{"formula": "TaNb3As2Sb2", "sg": "Pmm2, #25", "xc": "r2SCAN meta-GGA", "unit cell volume [Å³]": 155.5, "number of atoms in the cell": 8}
{"formula": "2H-CuInO2", "sg": "P63/mmc", "xc": "r2SCAN+D3(BJ)", "unit cell volume [Å³]": 108.3, "number of formula units Z": 2}
{"formula": "RhCo6", "sg": "C2/m, #12", "xc": "GGA-PBEsol", "unit cell volume [Å³]": 153.2, "number of atoms in the cell": 14, "volume per atom [Å³]": 10.95}
{"formula": "cubic LaAlO3", "sg": "Pm-3m", "xc": "r2SCAN meta-GGA", "unit cell volume [Å³]": 54.31, "number of formula units Z": 1, "volume per atom [Å³]": 10.86}
{"formula": "Ca2TiPtO6", "sg": "I4/m, #87", "xc": "MACE-MPA-0 (machine-learned potential)", "unit cell volume (Z = 2) [Å³]": 236.1, "volume per atom [Å³]": 11.81}
{"formula": "Ca3Pd2", "sg": "R-3", "xc": "r2SCAN meta-GGA", "unit cell volume (hexagonal axes, Z = 9) [Å³]": 1163}
{"formula": "Ca2Zn3Al", "sg": "Cm, #8", "xc": "GGA-PBEsol", "unit cell volume (12 atoms) [Å³]": 246.8}
{"formula": "HfTaSe", "sg": "P4/nmm, #129", "xc": "vdW-DF-cx", "unit cell volume [Å³]": 115.4, "number of formula units Z": 2}
{"formula": "Sc16W15N48S", "sg": "R3, #146", "xc": "r2SCANh", "unit cell volume (hexagonal axes, 240 atoms) [Å³]": 2777}
{"formula": "LaAu4Ag", "sg": "F-43m, #216", "xc": "PET-OMat-S (machine-learned potential)", "unit cell volume [Å³]": 499.4, "number of formula units Z": 4}
{"formula": "Na2TlInF6", "sg": "R3, #146", "xc": "GGA-PBEsol", "unit cell volume (hexagonal axes, 30 atoms) [Å³]": 485.0}
{"formula": "ZrNi4As2", "sg": "P42/mnm", "xc": "r2SCAN meta-GGA", "unit cell volume [Å³]": 184.1, "number of atoms in the cell": 14, "volume per atom [Å³]": 13.15}